Calculations on CsLiCdS2 (P3m1) with PET-MAD-S 1.6 (machine-learned potential) yield a V/N of 26.1 Å³ per atom.
Calculations on tetragonal Ra$_{2}$Ba$_{2}$O(O$_{2}$)$_{3}$ (P4/nmm) with HSE06 yield a V/N of 18.8 Å³ per atom.
Calculations on orthorhombic ScZrP (Pnma) with r2SCAN yield a V/N of 18.3 Å³ per atom.
Calculations on FrZn4P3 (P4/mmm) with r2SCAN yield a V/N of 21.9 Å³ per atom.
Calculations on rhombohedral CsClF$_{6}$ (R-3) with PBEsol yield a V/N of 17.7 Å³ per atom.
Calculations on tetragonal Fe$_{2}$CuAl$_{3}$ (P4/mmm) (+1.5% axial strain in the [110] direction) with r2SCAN (remark: doubtful: the cells may be in different spin or electronic states, so their differences needn't come from the stated change) yield a V/N of 12.4 Å³ per atom.
With GAM, we obtain for La2TiZnTa2O2 (P-4m2) a V/N of 21.5 Å³ per atom.
Calculations on tetragonal GaAlP$_{2}$ (P-4m2) with r2SCAN yield a V/N of 20.4 Å³ per atom.